Computed values

CaMgAu4Zn2 (space group R-3m) by r2SCAN meta-GGA -> formation energy relative to the convex hull 69 meV atom⁻¹, cohesive energy 3.04 eV/atom, total density of states (TDOS) at E$_{F}$ 0.31 per eV per atom, band-structure Sommerfeld coefficient γ$_{band}$ 5.92 mJ/(mol K²), density 10.95 g cm⁻³, formation energy per atom including spin-orbit coupling -0.486 eV/atom
Zr6VBi2 (space group P-62m) by r2SCAN meta-GGA -> formation energy relative to the convex hull 0.0 meV atom⁻¹, cohesive energy 5.11 eV/atom, total density of states (TDOS) at E$_{F}$ 0.70 per eV per atom, band-structure Sommerfeld coefficient γ$_{band}$ 14.94 mJ/(mol K²), density 8.21 g cm⁻³, formation energy per atom including spin-orbit coupling -0.275 eV/atom
Dy1 K3 O9 Os2 (space group P$\bar{3}$m1) by r2SCAN meta-GGA -> formation energy relative to the convex hull 0.0 meV atom⁻¹, total density of states (TDOS) at E$_{F}$ 0.27 per eV per atom, band-structure Sommerfeld coefficient γ$_{band}$ 9.4 mJ/(mol K²), density 6.82 g cm⁻³, total magnetization excluding 4f moments 0.00 μB per formula unit, formation energy per atom including spin-orbit coupling -1.918 eV/atom
Cs2Pd3ScF12 (space group R-3m) by r2SCAN meta-GGA -> formation energy relative to the convex hull 29 meV atom⁻¹, cohesive energy 4.03 eV/atom, total density of states (TDOS) at E$_{F}$ 0.014 per eV per atom, band-structure Sommerfeld coefficient γ$_{band}$ 0.5 mJ/(mol K²), density 4.50 g cm⁻³